PET-OMat-S+D3(BJ) (machine-learned potential) predicts that the cesium aluminum silicide CsAlSi [#194] has a shear modulus (Hill average) of 19.26 GPa, a Young's modulus (Hill average) of 48.06 GPa, an elastic constant C11 of 92.27 GPa, an elastic constant C12 of 31.95 GPa, an elastic constant C13 of 5.14 GPa and an elastic constant C33 of 45.05 GPa.